First-principles data

With r²SCAN+rVV10 with HSE06 band edges, we obtain for Sn replacing Sb in L-SbOF a full width at half maximum of the emission band at 300 K for electron capture at charge 0 of 0.65 eV. With r²SCAN+rVV10, we obtain for Pd3InSb8 [R-3] a mean atomic volume of 24.4 Å³ per atom. Calculations on PdPtNi2 [P4/mmm] with EAM (force field) yield a softest optical mode frequency at q = 0 (negative if unstable) of 119.7 cm⁻¹. With HSE06+SOC, we obtain for p-type carriers in Ag$_2$HgSI$_2$ [No. 36] a Seebeck coefficient at 600 K and a carrier concentration of 1e+18 cm⁻³ of 668 uV/K, a Seebeck coefficient at 600 K and a carrier concentration of 1e+19 cm⁻³ of 470 uV/K, a Seebeck coefficient at 600 K and a carrier concentration of 1e+20 cm⁻³ of 278 uV/K and a Seebeck coefficient at 600 K and a carrier concentration of 1e+21 cm⁻³ of 116 uV/K. With r²SCAN, we obtain for Zr$_2$TiNi$_2$Pd$_2$As$_4$ [No. 6] a principal component of the electric field gradient at the titanium site of -2.20 ×10²¹ V/m², a η$_Q$(Ti) of 0.55, an absolute value of the nuclear quadrupole coupling constant of titanium of 13.1 MHz and a highest nuclear quadrupole resonance frequency of titanium of 2.73 MHz. With HSE, we obtain for ZrPd$_6$In [No. 123] a mean atomic volume of 16.0 Å³ per atom. Calculations on EuAl$_2$Ge$_2$ [No. 164] with r²SCAN yield a mean atoms-in-molecules (AIM) basin volume for Eu of 20.6 Å3, a mean atoms-in-molecules (AIM) basin volume for Al of 9.5 Å3 and a mean atoms-in-molecules (AIM) basin volume for Ge of 35.6 Å3. With r²SCAN+rVV10 with HSE06 band edges, we obtain for HfO$_2$(100) [Pca2$_1$] on tetragonal ZrGeO$_4$(001) a ΔE$_v$ (HfO$_2$ relative to ZrGeO$_4$) of 0.453 eV and a ΔE$_c$ (HfO$_2$ relative to ZrGeO$_4$) of 0.671 eV. With PET-OMat-S (machine-learned potential), we obtain for PtPdAgGa [No. 99] a ΔH$_f$ of -0.42 eV/atom. Calculations on Li$_3$CrPu$_3$S$_8$ [No. 166] with r²SCAN yield a minimum chromium–sulfur bond distance d$_{min}$ of 2.48 angstrom, a minimum lithium–sulfur bond distance d$_{min}$ of 2.69 angstrom and a minimum plutonium–sulfur bond distance d$_{min}$ of 2.74 angstrom. With r²SCAN, we obtain for Ti$_4$Rh$_5$Ga [No. 123] a principal component of the electric field gradient at the gallium site of -3.12 ×10²¹ V/m², a η$_Q$(Ga) of 0.00, an absolute value of the nuclear quadrupole coupling constant of gallium of 12.9 MHz and a highest nuclear quadrupole resonance frequency of gallium of 6.46 MHz. With HSE, we obtain for Ni replacing Si in a-Hf$_{18.18}$Si$_{18.18}$O$_{45.45}$N$_{18.18}$ (mean of the individual site values) (remark: this method failed its lab check in oxides; a learned potential made the glass) a (2-/-) CTL above the VBM of 1.72 eV and a (2-/-) CTL below the CBM of 2.67 eV. With r²SCAN, we obtain for SrAuZn [Pnma] a density of states at the Fermi level with spin-orbit coupling of 0.56 per eV per atom. Calculations on GaAl$_4$Sb$_5$ [No. 44] with r²SCAN+rVV10 yield a ΔH$_f$ of -0.23 eV/atom. Calculations on CsErGeSe3 [P21/m] with r²SCAN+rVV10 yield an effective mass of electrons of 0.44 m0. With PBEsol+DMFT, we obtain for Fe2Ni3Al3 [Amm2] a largest long-lived d-shell local moment in the paramagnetic state of 2.278 μ_B and a largest unscreened (instantaneous) d-shell local moment of 2.562 μ_B. Calculations on InAl$_3$As$_4$ [No. 13] with HSE (remark: doubtful: it includes the strain energy of another functional's geometry) yield a ΔH$_f$ of -0.22 eV/atom. With r²SCAN with the coupling to phonons, we obtain for La2InGe2 [P4/mbm] a r2SCAN Sommerfeld coefficient of 8.40 mJ/(mol K²). Calculations on C$_2$H$_6$OSe [No. 2] with r²SCAN+rVV10 yield a 2p orbital population per C atom (occupied states) of 3.4, a normalized first moment of the occupied C 2p projected density of states about the VBM of -4.94 eV, a 1s orbital population per H atom (occupied states) of 0.6, a normalized first moment of the occupied H 1s projected density of states about the VBM of -5.25 eV, a 2p orbital population per O atom (occupied states) of 4.9 and a normalized first moment of the occupied O 2p projected density of states about the VBM of -1.83 eV. With HSE, we obtain for the (101) surface of Cu2InAlSe4 [I-4] (ending in Cu over Se, from the bulk band edges) a surface electron affinity χ of 4.32 eV. Calculations on Tl$_2$SeI$_2$Br$_4$ [No. 87] with r²SCAN+rVV10 yield an electron DOS effective mass of 1.4 m0, an effective density of states for electrons at T = 300 K of 4.1e+19 cm⁻³, an energy difference between the first and second conduction bands of 0.95 eV, a valence-band hole effective mass of 1.4 m0, an effective hole mass for density of states calculations of 4.6 m0 and a valence band effective density of states N$_v$ at 300 K of 2.5e+20 cm⁻³. Calculations on Sc2Ni2Zn [Immm] with r²SCAN yield a 3d orbital population per Sc atom (occupied states) of 2.0, a Sc 3d-band center vs. E$_F$ (occupied states) of -2.03 eV, a 3d orbital population per Ni atom (occupied states) of 8.9, a Ni 3d-band center vs. E$_F$ (occupied states) of -2.17 eV, a 3d orbital population per Zn atom (occupied states) of 9.9 and a Zn 3d-band center vs. E$_F$ (occupied states) of -7.30 eV. Calculations on P on Ge's site next to a vacancy of O in α-quartz GeO2 [P3121] with HSE (remark: P_Ge–v_O(+3) has rearranged away from the named sites; P_Ge–v_O(+3) may not be converged) yield an E$_b$ (energy cost of separating the pair) for Fermi level at the host's own trapped hole's level of -0.97 eV. Calculations on HfRhPdAg [No. 47] with PBEsol+DMFT yield a largest long-lived d-shell local moment in the paramagnetic state of 0.006 μ_B, a largest unscreened (instantaneous) d-shell local moment of 1.158 μ_B and a m*/m$_{band}$ of 1.010. Calculations on a neutral O vacancy in Ba2Ta2O7 [Cmcm] with r²SCAN yield a vacancy-induced change in total magnetic moment of 1.99 μ_B. With HSE06+SOC, we obtain for the GaSb/InSb$_{0.1875}$P$_{0.8125}$ heterojunction on GaSb(001) a ΔE$_c$ (InSb0.1875P0.8125 relative to GaSb) of -0.492 eV, a ΔE$_v$ (GaSb relative to InSb0.1875P0.8125) of 0.561 eV, a calculated band gap of GaSb of 0.589 eV and a calculated band gap of InSb0.1875P0.8125 of 0.658 eV. With r²SCAN+rVV10 shifted to the HSE06 gap, we obtain for vendidaite (Al$_2$(SO$_4$)(OH)$_3$Cl·6H$_2$O) a direct absorption onset at α = 1 μm⁻¹ of 7.56 eV, a calculated absorption onset relative to the band gap of 0.21 eV, a direct absorption onset at α = 10 μm⁻¹ of 9.00 eV, a direct absorption coefficient at 589 nm of 0.00 per μm and a theoretical maximum power conversion efficiency of a 0.5 μm thick solar cell from direct absorption of 0.0 %. With r²SCAN, we obtain for Ni$_2$IrSn$_4$ [No. 12] an unscreened free-carrier plasma energy ħω_p of 4.87 eV, a minimum unscreened plasma energy over polarizations of 3.38 eV, a lowest plasmon energy of 15.50 eV, a solar absorptance at zero transmittance of 44 %, a T$_{vis}$ of a 10 nm film of 25 % and a width of the energy range where the principal components of Re ε differ in sign of 0.00 eV. Calculations on Pd$_2$GaAs [No. 14] with r²SCAN yield a palladium 4d density of states at the Fermi energy per eV per palladium atom of 0.18, a gallium 4s density of states at the Fermi energy per eV per gallium atom of 0.064, a gallium 4p density of states at the Fermi energy per eV per gallium atom of 0.18, an arsenic 4s density of states at the Fermi energy per eV per arsenic atom of 0.054 and an arsenic 4p density of states at the Fermi energy per eV per arsenic atom of 0.32. Calculations on BaSnAs [P21/m] with DFT-LDA (remark: doubtful: it includes the strain energy of another functional's geometry) yield a ΔH$_f$ of -0.67 eV/atom. Calculations on SrAgBr6 [P-1] with r²SCAN+rVV10 yield a calculated electronic band gap of 0.38 eV. Calculations on Na2Mn2SnS6 [C2/m] with r²SCAN yield an energy above hull (E$_{hull}$) of 12 meV/atom, a cohesive energy per atom of 3.66 eV/atom, a crystallographic density D$_x$ of 3.32 g/cm³ and a ΔH$_f$ (incl. SOC) of -0.966 eV/atom.